Simulation summary

rhombohedral NiS(02-21)/tetragonal AgTaF6(110) interface
functional: r2SCAN+rVV10
closest atomic contact across the interface: 2.11 Å
interfacial dipole energy: -0.86 eV

Fd-3m LaRh2(100) on Pnma Sb2S3(100)
functional: r2SCAN+rVV10
closest atomic contact across the interface: 2.27 Å
interfacial dipole energy: -1.85 eV